Simulation summary

Calculations on monoclinic Rh4Ir3Cu (space group C2/m) with r2SCAN yield a bare intraband plasma frequency ħω_p of 4.37 eV, a minimum unscreened plasma energy over polarizations of 4.31 eV, a −ε′/ε″ (633 nm) of 0.89, an opaque-surface solar absorptance α_sol of 20 %, a VLT (10 nm film) of 9 % and a width of the hyperbolic frequency range of 0.00 eV.
With r2SCAN+rVV10 with HSE06 band edges, we obtain for P63/mmc Ti3Al(0001) on Pm-3m Mg3NF3(100) (remark: this method failed a lab check: a barrier's change between two metals on one substrate) an Ec − EF at the interface of 1.86 eV and an EF − Ev at the interface of 3.62 eV.
Calculations on conduction electrons in orthorhombic SrCaZnAsP (space group Cmc21) with HSE06 with spin–orbit coupling yield a peak relaxation-time-normalized power factor at 300 K of 3.9 ×10¹⁰ W/(m K² s), a peak relaxation-time-normalized power factor at 600 K of 13 ×10¹⁰ W/(m K² s) and a peak relaxation-time-normalized power factor at 900 K of 25 ×10¹⁰ W/(m K² s).
Calculations on hexagonal ScMgTiB6 (space group P6mm) with r2SCAN with the coupling to phonons yield an electronic specific heat coefficient γ calculated with r2SCAN of 5.07 mJ/(mol K²).